Computed values

When Sn3Pt3CeLa2 in Amm2 is calculated with r2SCAN, the ħω_p is 2.03 eV, the r.m.s. Fermi speed is 3.71 ×10⁵ m/s, the ħω_p,min is 1.60 eV and the largest principal value of ω_p is 2.66 eV. We ran PBEsol+D3 on Zn4Mg3S5Se2 in R3m and found that its electron effective mass is 0.19 mₑ. When K3NiCO7P in Pmmn is calculated with r²SCAN+U, the E_f is -2.1 eV per atom. We ran r2SCAN on InPt5Ni2La2 in P4/mbm and found that its Im ε_inter at ħω = 3 eV is 15 and its Im ε_inter at ħω = 5 eV is 8.4. We ran r²SCAN+rVV10 on a randomly mixed alloy of Pb0.062Cd0.938S in P6_3mc and found that its mixing enthalpy is 14.7 meV/atom, its regular solution parameter Ω is 0.502 eV per shared site, its mass per unit volume is 4.90 g/cm^3 and its excess volume relative to Vegard's law is 0.1 %. We ran LDA on CuSbS in Pmn2_1 and found that its E_f is -0.2 eV per atom. We ran HSE06 + spin-orbit coupling on hole transport in Au2BaSiS4 in I222 and found that its maximum power factor divided by relaxation time at 300 K is 3.2 ×10¹⁰ W/(m K² s), its maximum power factor divided by relaxation time at 600 K is 8.6 ×10¹⁰ W/(m K² s) and its maximum power factor divided by relaxation time at 900 K is 14 ×10¹⁰ W/(m K² s). When cubic InN is calculated with PBEsol on HSE06 bands + spin-orbit coupling, the spherically averaged electron mobility μ_n (300 K) is 11290 cm² V⁻¹ s⁻¹, the average in-plane electron mobility at 300 K (strain plane) is 11290 cm² V⁻¹ s⁻¹, the electron mobility perpendicular to the strained plane at 300 K is 11290 cm² V⁻¹ s⁻¹, the orientation-averaged mobility of holes at 300 K is 96.42 cm² V⁻¹ s⁻¹, the average hole mobility in the strained plane at 300 K is 96.42 cm² V⁻¹ s⁻¹ and the hole mobility perpendicular to the strained plane at 300 K is 96.42 cm² V⁻¹ s⁻¹. Measurements on InN (F-43m) find an electron mobility of 220 cm²/(V s) (zincblende, 300 K). Measurements on InN (wurtzite, P63mc) find a hole mobility of 30 cm²/(V s) (300 K). We ran SevenNet-l3i5 (machine-learned potential) on ordered Cs0.5Na0.5SnSb in P-3m1 and found that its E_f is -0.2 eV per atom. When CrTeI in Pmmn is calculated with r²SCAN+rVV10, the E_f is -0.5 eV per atom. We ran r²SCAN+rVV10 on PaSc2K2S6 in C2/m and found that its electron effective mass is 1.50 mₑ. We ran PBEsol on Sn2GaCd in P4/mmm and found that its lowest zone-center optical phonon frequency (negative if imaginary) is 37.16 cm-1. We ran r²SCAN+rVV10 on a Mo (110) coating on MgO (110) and found that its interface spacing is 2.27 angstrom. We ran r2SCAN on Ba4YZn5 in P4/mmm and found that its mean Bader effective charge Q_B of Ba is 1.03 e, its mean Bader effective charge Q_B of Y is 1.46 e and its mean Bader effective charge Q_B of Zn is -1.11 e. When RhCuCaF6 in P4_2nm is calculated with r2SCAN, the occupation n_3d per Cu atom is 9.7, the centroid of the occupied Cu 3d PDOS (E_VBM = 0) is -0.55 eV, the occupation n_4d per Rh atom is 7.2, the centroid of the occupied Rh 4d PDOS (E_VBM = 0) is -2.92 eV, the occupation n_2p per F atom is 5.7 and the centroid of the occupied F 2p PDOS (E_VBM = 0) is -6.08 eV. We ran r²SCAN+U on BiMn2O6P in Pnma (at a temperature of 300 K) and found that its v_median of heat carriers along the axis of largest κ is 1.8 km s⁻¹.